Simulation summary

| formula | symmetry | system | method | remark | result |
|---|---|---|---|---|---|
| Mg8CuAu2 | C2/m | - | r2SCAN | - | DOS at the Fermi level 0.30 per eV per atom |
| LaPr2SmO4Se3 | Amm2 | - | r2SCAN | - | electron effective mass m* 0.31 m₀ |
| ordered ScTe0.5S0.5 | P63/mmc | - | HSE06 | - | calculated VBM–CBM gap 0.00 eV |
| Al4Ga2PN5 | C2 | - | rMS-RPBEl | - | electron effective mass m* 0.31 m₀ |
| RbTl2MoBr8 | P2/m | - | r2SCAN+U+rVV10 | - | rubidium 4p occupation number per atom 6.0; Rb 4p-band center vs. VBM (occupied states) -10.13 eV; thallium 6s occupation number per atom 1.6; Tl 6s-band center vs. VBM (occupied states) -4.69 eV; thallium 6p occupation number per atom 1.1; molybdenum 4d occupation number per atom 4.6 |
| Sr2Pt3GaSi4 | P-4m2 | - | r2SCAN | - | silicon 3p occupation number per atom 3.0; mean energy of the filled silicon 3p states measured from the Fermi level -3.63 eV |
| C18H15NO3 | P-1 | - | HSE06 | - | calculated VBM–CBM gap 3.36 eV |
| Au3PS4 | Pmn21 | - | PBEsol | doubtful: it relaxed to a cell whose proportions differ from the given one's by over 8% | cell volume per atom 22.2 Å3/atom |
| Nb5AlSn2 | I4/mcm | (110) surface, Nb2Sn2 termination above 2 Nb | r2SCAN | - | WF 4.29 eV |
| Ac2FeRhO6 | P21/c | - | r2SCAN+U | - | mean Bader effective charge QB of Fe 1.89 e; mean Bader effective charge QB of Rh 1.32 e; mean Bader effective charge QB of Ac 2.28 e; mean Bader effective charge QB of O -1.30 e |
| Rb2Bi2(SeO3)3F2 | Cm | Ba-on-Rb substitution (BaRb), Wyck. 2a, frac. coords. 0.42 0 0.34, most defect-favoring growth limit | r2SCAN with HSE06 band edges | further charges may be stable | formation energy with the Fermi level at midgap 0.40 eV |
| ordered BeTe0.25S0.75 | Pmn21 | - | HSE06 | - | Nv*K* for holes (HSE06) 1.2; hole mass mh along the lowest-mass direction with the HSE06 hybrid functional 0.31 m₀; largest eigenvalue of the HSE06 hole effective mass tensor 1.32 m₀; minimum vertical separation between the two highest valence bands near the VBM (HSE06) 0.17 eV; assured hole Fermi surface complexity factor (HSE06) 1.2; assured DOS mass md* for holes from HSE06 0.72 m₀ |
| Pb(SeO3)2 | P21/c | - | r2SCAN with spin–orbit coupling | - | largest principal value of the undoped σ/τ tensor at 900 K 0.00012 ×10¹⁸ per Ω m s; σ/τ (no doping, second principal direction, T = 900 K) 9.1e-05 ×10¹⁸ per Ω m s |
| Y3MnFeSb3O14 | R-3m | - | PBEsol | - | E_form -2.25 eV per atom |
| BaY2Ga6 | P6/mmm | - | r2SCAN | - | Ba-5d N(EF) per eV per Ba atom 0.66; Y-4d N(EF) per eV per Y atom 0.89; Ga-4s N(EF) per eV per Ga atom 0.015; Ga-4p N(EF) per eV per Ga atom 0.26 |
| ScMg8 | I4/mmm | - | r2SCAN | - | shear modulus 19.4 GPa; Young's modulus of elasticity 50.4 GPa; ν 0.30; crystal density 1.94 g/cm³; K 41.7 GPa; universal anisotropy index A^U 5.5 |